First-principles data

| Crystal | Symmetry | Functional | Result |
|---|---|---|---|
| hexagonal Ga₃Ru₂NiZr₃ | P-62m | DFT-r2SCAN | nearest neighbours (Ni–Ga) 2.47 Å; nearest neighbours (Ru–Ga) 2.70 Å; nearest neighbours (Zr–Ru) 2.75 Å |
| monoclinic HfSc₅C₄ | C2/m | DFT-r2SCAN | nearest neighbours (Sc–C) 2.24 Å; nearest neighbours (Hf–C) 2.35 Å |
| orthorhombic NiSrK₂F₆ | Pmmn | r²SCAN+U | nearest neighbours (Ni–F) 2.00 Å; nearest neighbours (Sr–F) 2.35 Å; nearest neighbours (K–F) 2.69 Å |
| Zr3Te | I-4 | DFT-r2SCAN | nearest neighbours (Zr–Te) 2.90 Å |
| C16H15AgN4O3S | P-1 | r²SCAN+rVV10 | nearest neighbours (C–H) 1.08 Å; nearest neighbours (C–N) 1.35 Å; nearest neighbours (C–C) 1.37 Å; nearest neighbours (O–S) 1.46 Å; nearest neighbours (Ag–N) 2.17 Å |
| orthorhombic AlNaSeS | I2₁2₁2₁ | DFT-r2SCAN | nearest neighbours (Al–S) 2.26 Å; nearest neighbours (Al–Se) 2.39 Å; nearest neighbours (Na–S) 2.80 Å |
| monoclinic PaCrTl₂S₄ | P2/m | DFT-r2SCAN | nearest neighbours (Cr–S) 2.55 Å; nearest neighbours (Pa–S) 2.70 Å; nearest neighbours (Tl–S) 3.18 Å |
| monoclinic Bi₃AsTe₃ | P2₁/m | r²SCAN+rVV10 | nearest neighbours (Bi–As) 2.87 Å; nearest neighbours (Bi–Te) 2.95 Å |
| rhombohedral CoInB₂O₆ | R-3 | r²SCAN+U | nearest neighbours (B–O) 1.37 Å; nearest neighbours (Co–O) 1.92 Å; nearest neighbours (In–O) 2.17 Å |
| orthorhombic Cu₃ScSi₂ | Immm | DFT-r2SCAN | nearest neighbours (Cu–Si) 2.30 Å; nearest neighbours (Sc–Cu) 2.69 Å |
| Pt6AuZn5 | Immm | DFT-r2SCAN | nearest neighbours (Pt–Zn) 2.60 Å; nearest neighbours (Au–Zn) 2.78 Å |
| cubic InPdScLi | F-43m | DFT-r2SCAN | nearest neighbours (Li–In) 2.83 Å; nearest neighbours (Li–Sc) 2.83 Å; nearest neighbours (Sc–Pd) 2.83 Å |